Ba2Sn3O8 (C2/m), O 1s core level, reference: IrO2, in space group 136 by r²SCAN => binding energy from the valence band top 528.06 eV, binding energy shift -1.94 eV, initial state part of the shift -3.55 eV, screening part of the shift 1.61 eV
Al2SbAs (P-4m2), As 3d5/2 core level by HSE06 => binding energy from the valence band top 39.98 eV
Y2Ru2O7 (Fd-3m), Y 3d5/2 core level by HSE06 => binding energy from the valence band top 154.72 eV
orthorhombic LaScO3 (Pnma), La 3d5/2 core level by HSE06 => binding energy from the valence band top 827.03 eV
cristobalite-like GeSe2 (I-42d), Se 3d core level, reference: 2H-NbSe2, in space group 194 by r²SCAN => binding energy from the valence band top 53.56 eV, binding energy shift 0.46 eV, initial state part of the shift -0.15 eV, screening part of the shift 0.61 eV
T′-La2CuO4 (I4/mmm), La 3d5/2 core level by HSE06 => binding energy from the valence band top 826.54 eV
Ba3Lu4O9 (R3), Ba 3d core level, reference: barium, in space group 229 by r²SCAN => binding energy from the valence band top 778.62 eV, binding energy shift -1.88 eV, initial state part of the shift -3.64 eV, screening part of the shift 1.76 eV
orthorhombic BeSiN2 (Pna21), Be 1s core level by HSE06 => binding energy from the valence band top 109.81 eV
Bi2Si3O9 (P63/m), Bi 4f core level, reference: bismuth, in space group 166 by r²SCAN => binding energy from the valence band top 157.50 eV, binding energy shift 0.50 eV, initial state part of the shift -1.30 eV, screening part of the shift 1.81 eV